Calculations on hexagonal AcAg$_{2}$ (P6/mmm, no. 191) with r²SCAN yield a lightness (L*) of 89, an a* (CIELAB colour) of 0.00, a colour coordinate b* of 12 and a chroma in the CIE L*a*b* colour space of 12. Calculations on NS2O (P-1) with r²SCAN+D3(BJ) yield a calculated energy band gap of 2.15 eV. Calculations on orthorhombic Rb$_{2}$CuCl$_{4}$ (Cmce, no. 64) with PBE0 yield a total magnetic moment per atom of 0.14 μ_B/atom. Calculations on the P6$_{3}$/mcm Zr$_{5}$Ge$_{3}$(0001)/Fm$\bar{3}$m thorium dioxide (111) interface with r²SCAN+rVV10 yield a minimum atom–atom distance between film and substrate of 2.11 Å and an interface dipole Δ of 1.65 eV. With r²SCAN+D3(BJ)+SOC, we obtain for a neutral Y vacancy defect (next to 2 As, 1 Bi and 3 Sb) in triclinic Y$_{6}$As$_{2}$Sb$_{3}$Bi (P$\bar{1}$, no. 2) (36-atom supercell, referenced to the pure elements) (remark: doubtful: it includes the strain energy of another functional's geometry) a defect formation enthalpy ΔH$_{f}$ of 5.44 eV. Calculations on tetragonal TaNbPd (P4/nmm, no. 129) with HISS yield a calculated energy band gap of 0.00 eV. Calculations on orthorhombic NaLaTi$_{2}$O$_{6}$ (Cmmm, no. 65) with DD-RSH-CAM with spin-orbit coupling yield a calculated energy band gap of 4.69 eV. With r²SCAN, we obtain for triclinic BaAl$_{2}$(P$_{2}$O$_{7}$)$_{2}$ (P$\bar{1}$, no. 2) an ion-clamped dielectric constant of 2.53, an ionic contribution to the dielectric constant of 4.07, an optical refractive index of 1.59, a n$_{max}$ − n$_{min}$ of 0.032, a sub-bandgap reflectance of 0.052 and an electronic polarizability of 21.5 Å³ per formula unit.